Calculated properties

titanium iron ruthenium germanide (TiFeRuGe) (F-43m) by DFT (r2SCAN) → Froehlich coupling parameter of the electron polaron 0.381, electron-polaron binding energy E<sub>b</sub> 16 meV, electron effective mass including polaronic renormalisation 1.6 mₑ, Fröhlich electron-phonon coupling parameter for holes 0.156, hole polaron binding energy 6.6 meV, polaron-renormalised hole mass 0.30 mₑ
α-strontium monouranate by DFT (r2SCAN) → Froehlich coupling parameter of the electron polaron 4.25, electron-polaron binding energy E<sub>b</sub> 298 meV, Fröhlich electron-phonon coupling parameter for holes 2.48, hole polaron binding energy 168 meV, polaron-renormalised hole mass 2.8 mₑ, average LO phonon energy 65 meV
potassium copper arsenide (K<sub>5</sub>CuAs<sub>2</sub>) (P6<sub>3</sub>/mmc) by r²SCAN+rVV10 and r²SCAN → Froehlich coupling parameter of the electron polaron 1.46, electron-polaron binding energy E<sub>b</sub> 22 meV, electron effective mass including polaronic renormalisation 0.33 mₑ, average LO phonon energy 15 meV
BiSnBS<sub>4</sub> (P2<sub>1</sub>) by r²SCAN+rVV10 and r²SCAN → Froehlich coupling parameter of the electron polaron 1.67, electron-polaron binding energy E<sub>b</sub> 34 meV, electron effective mass including polaronic renormalisation 0.69 mₑ, Fröhlich electron-phonon coupling parameter for holes 3.13, hole polaron binding energy 66 meV, average LO phonon energy 20 meV
silver platinum fluoride (AgPtF<sub>5</sub>) (C2/c) by DFT (r2SCAN) → Froehlich coupling parameter of the electron polaron 3.76, electron-polaron binding energy E<sub>b</sub> 113 meV, Fröhlich electron-phonon coupling parameter for holes 3.72, hole polaron binding energy 109 meV, polaron-renormalised hole mass 9.8 mₑ, average LO phonon energy 28 meV
orthorhombic SiS2 (Ibam) by r²SCAN+rVV10 and r²SCAN → Froehlich coupling parameter of the electron polaron 0.697, electron-polaron binding energy E<sub>b</sub> 48 meV, electron effective mass including polaronic renormalisation 1.0 mₑ, Fröhlich electron-phonon coupling parameter for holes 0.917, hole polaron binding energy 62 meV, polaron-renormalised hole mass 1.9 mₑ
copper tantalum vanadium selenide (Cu<sub>6</sub>TaVSe<sub>8</sub>) (P-4m2) by DFT (r2SCAN) → Froehlich coupling parameter of the electron polaron 0.175, electron-polaron binding energy E<sub>b</sub> 4.6 meV, electron effective mass including polaronic renormalisation 1.5 mₑ, Fröhlich electron-phonon coupling parameter for holes 0.124, hole polaron binding energy 3.3 meV, polaron-renormalised hole mass 0.76 mₑ
Ca2LaVN4 (Pmn21) by DFT (r2SCAN) → Froehlich coupling parameter of the electron polaron 1.86, electron-polaron binding energy E<sub>b</sub> 120 meV, electron effective mass including polaronic renormalisation 1.9 mₑ, Fröhlich electron-phonon coupling parameter for holes 2.29, hole polaron binding energy 146 meV, polaron-renormalised hole mass 2.9 mₑ